First-principles data

r2SCAN+U predicts that Sr$_{2}$NiF$_{6}$ [P4$_{2}$/mnm] has a pressure derivative of the band gap of 4.9 meV/GPa, a calculated bandgap volume deformation potential α$_{V}$ of -0.36 eV, a calculated hydrostatic deformation potential of the lowest direct gap (dE/d ln V) of -0.94 eV, a logarithmic derivative of the magnetic moment with respect to volume of -0.02 and a hydrostatic bulk modulus of 73.5 GPa.
DFT-r2SCAN gives BaCaCuO$_{3}$ [C2/m] a pressure derivative of the band gap of -0.2 meV/GPa, a calculated bandgap volume deformation potential α$_{V}$ of 0.02 eV, a calculated hydrostatic deformation potential of the lowest direct gap (dE/d ln V) of -0.07 eV, a logarithmic derivative of the magnetic moment with respect to volume of 0.10 and a hydrostatic bulk modulus of 103 GPa.
DFT-r2SCAN predicts that Ca$_{6}$InN$_{5}$ [P6$_{3}$/mcm] has a pressure derivative of the band gap of -9.9 meV/GPa, a calculated bandgap volume deformation potential α$_{V}$ of 0.67 eV, a calculated hydrostatic deformation potential of the lowest direct gap (dE/d ln V) of 0.67 eV and a hydrostatic bulk modulus of 68.3 GPa.
r2SCAN+rVV10 predicts that zinc dibromide (ZnBr$_{2}$) [I4$_{1}$/acd] has a pressure derivative of the band gap of -103 meV/GPa, a calculated bandgap volume deformation potential α$_{V}$ of 1.37 eV, a calculated hydrostatic deformation potential of the lowest direct gap (dE/d ln V) of 1.37 eV and a hydrostatic bulk modulus of 13.3 GPa.
r2SCAN+rVV10 gives C13H16Ru [P-1] a pressure derivative of the band gap of -28.2 meV/GPa, a calculated bandgap volume deformation potential α$_{V}$ of 0.37 eV, a calculated hydrostatic deformation potential of the lowest direct gap (dE/d ln V) of 0.16 eV and a hydrostatic bulk modulus of 13.1 GPa.
DFT-r2SCAN predicts that SrBi2IrO6 [P21/c] has a pressure derivative of the band gap of -37.7 meV/GPa, a calculated bandgap volume deformation potential α$_{V}$ of 2.81 eV, a calculated hydrostatic deformation potential of the lowest direct gap (dE/d ln V) of 2.55 eV, a logarithmic derivative of the magnetic moment with respect to volume of -0.05 and a hydrostatic bulk modulus of 74.4 GPa.
r2SCAN+rVV10 predicts that AgBiSnSe$_{3}$ [P2$_{1}$/m] has a pressure derivative of the band gap of -2.8 meV/GPa, a calculated bandgap volume deformation potential α$_{V}$ of 0.08 eV, a calculated hydrostatic deformation potential of the lowest direct gap (dE/d ln V) of 0.23 eV and a hydrostatic bulk modulus of 30.4 GPa.
r2SCAN+rVV10 gives C$_{9}$H$_{9}$NO$_{4}$ [P$\bar{1}$] a pressure derivative of the band gap of -189 meV/GPa, a calculated bandgap volume deformation potential α$_{V}$ of 2.18 eV, a calculated hydrostatic deformation potential of the lowest direct gap (dE/d ln V) of 2.31 eV and a hydrostatic bulk modulus of 11.5 GPa.
DFT-r2SCAN gives SrAg$_{2}$S$_{2}$ [P$\bar{3}$m1] a pressure derivative of the band gap of 23.4 meV/GPa, a calculated bandgap volume deformation potential α$_{V}$ of -1.42 eV, a calculated hydrostatic deformation potential of the lowest direct gap (dE/d ln V) of -1.42 eV and a hydrostatic bulk modulus of 60.7 GPa.
r2SCAN+rVV10 predicts that Cs$_{2}$Sn$_{2}$O$_{3}$ [Pnma] has a pressure derivative of the band gap of 9.8 meV/GPa, a calculated bandgap volume deformation potential α$_{V}$ of -0.14 eV, a calculated hydrostatic deformation potential of the lowest direct gap (dE/d ln V) of -0.28 eV and a hydrostatic bulk modulus of 13.8 GPa.
r2SCAN+rVV10 predicts that K$_{2}$CaYbBi$_{2}$ [P$\bar{4}$m2] has a pressure derivative of the band gap of 74.1 meV/GPa, a calculated bandgap volume deformation potential α$_{V}$ of -1.41 eV, a calculated hydrostatic deformation potential of the lowest direct gap (dE/d ln V) of -1.52 eV and a hydrostatic bulk modulus of 19.0 GPa.
r2SCAN+rVV10 predicts that C$_{4}$H$_{12}$AgNSe$_{5}$ [Cc] has a pressure derivative of the band gap of -32.3 meV/GPa, a calculated bandgap volume deformation potential α$_{V}$ of 0.39 eV, a calculated hydrostatic deformation potential of the lowest direct gap (dE/d ln V) of 0.32 eV and a hydrostatic bulk modulus of 12.1 GPa.
DFT-r2SCAN gives SrAgAsO$_{4}$ [Cmcm] a pressure derivative of the band gap of -1.3 meV/GPa, a calculated bandgap volume deformation potential α$_{V}$ of 0.11 eV, a calculated hydrostatic deformation potential of the lowest direct gap (dE/d ln V) of -1.03 eV and a hydrostatic bulk modulus of 85.5 GPa.
r2SCAN+U predicts that Mn$_{2}$P$_{4}$O$_{13}$ [C222$_{1}$] has a pressure derivative of the band gap of -12.8 meV/GPa, a calculated bandgap volume deformation potential α$_{V}$ of 0.65 eV, a calculated hydrostatic deformation potential of the lowest direct gap (dE/d ln V) of 0.54 eV, a logarithmic derivative of the magnetic moment with respect to volume of 0.12 and a hydrostatic bulk modulus of 50.8 GPa.
r2SCAN+U predicts that Ni$_{15}$O$_{28}$ [P1] has a pressure derivative of the band gap of -50.4 meV/GPa, a calculated bandgap volume deformation potential α$_{V}$ of 1.72 eV, a logarithmic derivative of the magnetic moment with respect to volume of -0.11 and a hydrostatic bulk modulus of 34.1 GPa.
DFT-r2SCAN gives Tl$_{6}$Si$_{2}$O$_{7}$ [P$\bar{3}$] a pressure derivative of the band gap of -264 meV/GPa, a calculated bandgap volume deformation potential α$_{V}$ of 5.40 eV, a calculated hydrostatic deformation potential of the lowest direct gap (dE/d ln V) of 5.67 eV and a hydrostatic bulk modulus of 20.4 GPa.
r2SCAN+U gives MgFe$_{3}$Cr$_{8}$O$_{16}$ [P$\bar{4}$m2] a pressure derivative of the band gap of -2.9 meV/GPa, a calculated bandgap volume deformation potential α$_{V}$ of 0.56 eV, a logarithmic derivative of the magnetic moment with respect to volume of 0.21 and a hydrostatic bulk modulus of 191 GPa.
r2SCAN+rVV10 predicts that Rb2LiSbCl6 [Fm-3m, #225] has a pressure derivative of the band gap of -24.8 meV/GPa, a calculated bandgap volume deformation potential α$_{V}$ of 0.65 eV, a calculated hydrostatic deformation potential of the lowest direct gap (dE/d ln V) of -0.50 eV and a hydrostatic bulk modulus of 26.3 GPa.